First-principles data

r2SCAN predicts that trigonal Bi₄Hf₄Mn₇ (P3̄m1) has a unit-cell volume (15 atoms) of 311.8 Å³ and a volume per atom of 20.79 Å³.
PBEsol predicts that cubic Be₄SSe₃ (P4̄3m) has a unit-cell volume of 129.6 Å³ and a number of formula units Z of 1.
r2SCAN gives magnesite (MgCO3) (R-3c) a unit-cell volume (hexagonal axes) of 279.3 Å³ and a number of atoms in the cell of 30.
BLYP gives CsCl-type IrGa (Pm-3m) a unit-cell volume of 30.34 Å³, a number of formula units Z of 1 and a volume per atom of 15.17 Å³.
r2SCAN gives tetragonal RhSb₅Ti₁₀ (I422) a unit-cell volume of 577.6 Å³, a number of atoms in the cell of 32 and a volume per atom of 18.05 Å³.
r2SCAN gives Cu (I4/mmm) a unit-cell volume (2 atoms) of 23.04 Å³.
PBE0 predicts that GaAl3SbAs3 (P3m1) has a unit-cell volume of 194.9 Å³ and a number of formula units Z of 1.
r2SCAN gives tetragonal B₂₄CSi (P4̄n2) a unit-cell volume of 391.6 Å³ and a number of atoms in the cell of 52.
SevenNet-0 (machine-learned potential) gives tetragonal GeO₆TaY (P4₂nm) a unit-cell volume of 218.8 Å³ and a number of atoms in the cell of 18.
r2SCAN gives Sc3Rh4As4 (Immm) a unit-cell volume of 361.5 Å³ and a number of atoms in the cell of 22.
r²SCANh gives tetragonal Ca₂H₄Ru (I4/mmm) a unit-cell volume (Z = 2) of 176.5 Å³ and a volume per atom of 12.61 Å³.
rev-vdW-DF2 predicts that CuAu-ordered CuInTe2 (P-4m2) has a unit-cell volume (Z = 1) of 125.5 Å³.
r2SCAN gives tetragonal InMg₃N₃ (P4/mmm) a unit-cell volume (Z = 1) of 87.41 Å³.
r2SCAN predicts that monoclinic Cr₇Ni₂Sb₈ (Cm) has a unit-cell volume of 681.4 Å³ and a number of atoms in the cell of 34.
rev-vdW-DF2 gives tetragonal Ge₂SSe₂Sn (I4mm) a unit-cell volume of 285.7 Å³ and a number of formula units Z of 2.
r2SCAN gives Sr2RhPdZn (Imm2) a unit-cell volume (Z = 2) of 232.1 Å³.
r2SCAN predicts that tetragonal Cd₂CuGaS₄ (I4̄) has a unit-cell volume of 347.5 Å³, a number of atoms in the cell of 16 and a volume per atom of 21.72 Å³.
PET-OMAD-S (machine-learned potential) predicts that tetragonal C₂MoSi (P4̄m2) has a unit-cell volume of 91.94 Å³ and a number of formula units Z of 2.
r2SCAN gives cubic Cr₄NbTi (F4̄3m) a unit-cell volume (24 atoms) of 324.0 Å³.
LDA gives trigonal Al₂Ge₂O₅ (P3̄m1) a unit-cell volume of 96.36 Å³ and a number of formula units Z of 1.
r²SCAN+rVV10 gives hexagonal As₃NbNi₂ (P6̄m2) a unit-cell volume of 181.6 Å³ and a number of atoms in the cell of 12.
r²SCAN+rVV10 gives monoclinic Na₃NbO₄ (P2/c) a unit-cell volume (16 atoms) of 189.8 Å³ and a volume per atom of 11.86 Å³.
r2SCAN gives orthorhombic Hf₂Sn (Cmcm) a unit-cell volume (Z = 4) of 254.9 Å³.
r2SCAN predicts that Si2CGe (R3m) has a unit-cell volume (hexagonal axes) of 190.5 Å³ and a number of formula units Z of 3.
PBE gives orthorhombic HfO₈Ti₂V (Cmm2) a unit-cell volume of 265.5 Å³ and a number of atoms in the cell of 24.
optB88-vdW predicts that ScO2 (P-1) has a unit-cell volume (9 atoms) of 99.47 Å³.
r2SCAN predicts that monoclinic AsGa₂In₂Sb₃ (Pm) has a unit-cell volume of 242.2 Å³ and a number of atoms in the cell of 8.
PBEsol predicts that Ge4Si3C (Cm) has a unit-cell volume (16 atoms) of 304.9 Å³.
LDA predicts that tetragonal Ge₂Se₈SiSn (P4̄) has a unit-cell volume of 311.7 Å³, a number of atoms in the cell of 12 and a volume per atom of 25.98 Å³.
PW91 predicts that Al2PSb (Pmn21) has a unit-cell volume (8 atoms) of 199.9 Å³.
MACE-MPA-0 (machine-learned potential) predicts that AlIn2NP2 (Pm) has a unit-cell volume (12 atoms) of 239.8 Å³.
PBEsol gives Sr2In2Bi (Cmmm) a unit-cell volume of 312.1 Å³ and a number of atoms in the cell of 10.